At the r²SCAN level, tetragonal CaO2 in I4/mmm shows an energy separation ΔE to the next valence band of 0.00 eV.
At the r2SCAN+rVV10 level, the cubic TaC(100)/rhombohedral LiRhO2(0001) interface shows a shortest film–substrate distance of 2.08 Å and an interface dipole Δ of 1.50 eV.
According to r²SCAN, Ti3TaNbC4N in Cm has a ΔH_f of -1.06 eV per atom.
According to r2SCAN+rVV10 with HSE06 band edges, orthorhombic BaPd(010) deposited on t-ZrO2(001) (remark: this method failed a lab check: a barrier's change between two metals on one substrate) has an n-SBH of 0.67 eV and a p-SBH of 5.02 eV.
At the r2SCAN+U shifted to the HSE06 gap level, monoclinic Ni3Pa2O8 in C2/m shows a zero-frequency electronic refractive index of 2.16, a high-frequency dielectric constant ε_∞ of 4.67, an index of refraction at 589 nm of 2.22, a long-wavelength birefringence of 0.124, a birefringence value (Δn) at λ = 589 nm of 0.136 and an Abbe number V_d of 25.
According to r²SCAN, tetragonal YAg4Zn2 in I4/mmm (remark: metallic, and in good metals electrons carry most of the heat) has a Pugh's ratio B/G of 4.35, a longitudinal acoustic velocity of 3.82 km s⁻¹, a shear-wave speed c_s of 1.60 km s⁻¹, an average sound speed v_avg of 1.81 km s⁻¹, a Debye temperature of 206 K and a κ_L,min of 0.57 W/(m·K).
At the r²SCAN level, trigonal Y2Sc4S9 in P-3c1 shows a number of 4d electrons per yttrium atom in filled states of 1.7, a number of 3d electrons per scandium atom in filled states of 1.5, a number of 3p electrons per sulfur atom in filled states of 4.8 and a band center ε_3p − E_VBM of occupied S states of -1.93 eV.
According to HSE, tetragonal La5InTe8 in I-4 has a calculated min. direct gap of 1.52 eV, a calculated fundamental gap including spin–orbit effects of 1.10 eV and a calculated minimum direct band gap with spin-orbit coupling of 1.48 eV.